Computed values

Formula & Symmetry & Method & Magnetic moment [μB/atom] \\
\hline
CaGaSn & P63/mmc & DFT (PBEsol) & 0.00 \\